According to GGA-PBEsol, GaCu2AgS4 in Pmn21, orthorhombic has a conventional cell volume of 303.8 Å³ and a number of formula units Z of 2. According to GGA-PBEsol, MoVNb2Ta8 in I4/mmm, tetragonal has a conventional cell volume (Z = 2) of 410.1 Å³. According to r²SCAN, Cr5Mg2S7 in Cm, monoclinic has a conventional cell volume (28 atoms) of 474.6 Å³ and a volume per atom of 16.95 Å³. At the EAM (force field) level, W5Ta4 in P-3m1, trigonal shows a conventional cell volume (9 atoms) of 150.2 Å³. According to SevenNet-0 (machine-learned potential), AlIn2Hf in I-4m2, tetragonal has a conventional cell volume (Z = 2) of 165.1 Å³. According to PET-OMat-S (machine-learned potential), CdPb4Te5 in C2/m, monoclinic has a conventional cell volume of 681.5 Å³ and a number of formula units Z of 2. At the SevenNet-0 (machine-learned potential) level, Pd8Ge2Bi in C2/m, monoclinic shows a conventional cell volume (22 atoms) of 365.0 Å³. At the PW91 level, brezinaite (Cr3S4) in C2/m shows a conventional cell volume of 241.6 Å³ and a number of atoms in the cell of 14. According to SevenNet-l3i5 (machine-learned potential), Ga4AlAs4Sb in R3m has a conventional cell volume (hexagonal axes) of 745.6 Å³ and a number of atoms in the cell of 30. At the BEEF-vdW level, CuAl2 in Pmmm, orthorhombic (remark: doubtful: it relaxed to a cell whose proportions differ from the given one's by over 8%) shows a conventional cell volume of 88.42 Å³ and a number of atoms in the cell of 6. At the HSE level, CoRh4 in I4/m shows a conventional cell volume (Z = 2) of 134.7 Å³. According to r²SCAN, Cu6Pd12Fe in R-3, rhombohedral has a conventional cell volume (hexagonal axes, Z = 3) of 788.3 Å³ and a volume per atom of 13.83 Å³.